Within HSE06 hybrid DFT, InSbTeO6 (space group P312) is found to have a unit cell volume of 150.6 Å³, a number of formula units Z of 1 and a volume per atom of 16.74 Å³.